Computed values

## K3DyAs2S8 (C2/c, No. 15)
HSE06+D3 results
volume: 25.5 Å³/atom

## amorphous Ge81Al12Ti7 oxide
r2SCAN results
remark: a learned potential made the glass
static dielectric constant: 6.046

## scandium antimonide (Sc5Sb3) (Pnma, No. 62)
r2SCAN results
electrons outside the atoms per formula unit: 0.28

## ML Bi2Te3 supported on Sb(0001)
r²SCAN+rVV10 results
unrelaxed work of separation: 0.406 J/m²
spacing: 2.56 Å
work function of the contact: 4.39 eV
change of vacuum level on adding the sheet: -0.0129 eV

## Ta4CoNi intermetallic (I422, No. 97)
r2SCAN results
absorption of a small sphere in water (400 to 700 nm): 12 μm²/μm³
absorption of a small sphere in water (700 to 1350 nm): 3.6 μm²/μm³

## Sc3RhCo2 intermetallic (P4/mmm, No. 123), (101) facet, 11.8 Å thick film
HSE06 results
remark: doubtful
work function: 3.47 eV

## Zr2InN (P63/mmc), +2% biaxial strain in the (11-20) plane, other dimensions held
r2SCAN results
lowest optical phonon at the zone centre (negative if imaginary): 59.85 cm⁻¹

## tin bismuth antimonide (Sn5BiSb4) (I4/mmm, No. 139)
r²SCAN+rVV10 results
volume: 28.9 Å³/atom

## Sr2CuSn6 intermetallic (Amm2, No. 38)
r2SCAN results
interband ε2 (3 eV): 12
interband ε2 (5 eV): 6.4

## Cu2PdAuSn2 (P4/nmm)
LDA results
density of states within about 0.4 eV of the Fermi level: 0.344 states/eV per atom

## sodium lead oxide (Na6PbO5) (I4mm, No. 107)
r2SCAN results
bulk modulus: 68 GPa

## scheelite-type LuVO4 (I41/a, No. 88)
HSE06 results
computed band gap: 4.13 eV
experimental value: LuVO4 (I41/amd): band gap = 3.8 eV (single crystal)

## zinc tin sulfide (Zn2SnS4) (I-42m, No. 121)
full matrix elements in PBEsol, on HSE06's bands results
hole mobility from full matrix elements: 26 cm²/(V s)

## Nb4MnRh5 intermetallic (P4/mmm, No. 123)
r2SCAN results
log moment slope with log volume: 0.61
hydrostatic bulk modulus: 217 GPa

## BaSr2O3 (Immm), Cl on O's site, site 4j at 0.5 0 0.18
HSE06 results
transition level above valence band (+1/0): 3.92 eV
transition level below conduction band (+1/0): 0.00 eV

## V2Pb intermetallic (I4/mmm, No. 139)
PBEsol+DMFT results
largest lasting moment of a d shell in the paramagnet: 0.268 μB
largest instantaneous moment of a d shell: 1.967 μB
mass enhancement of the quasiparticles: 1.395